| crystal | space group | method | remark | bulk modulus divided by modulus of rigidity | v_l [km/s] | transverse acoustic velocity [km/s] | mean sound speed [km/s] | Debye temperature θ_D [K] | κ_min [W/m·K] |
|---|---|---|---|---|---|---|---|---|---|
| NiPd2Sn4 | R-3m | r²SCAN | metallic, and in good metals electrons carry most of the heat | 2.75 | 4.23 | 2.09 | 2.35 | 257 | 0.63 |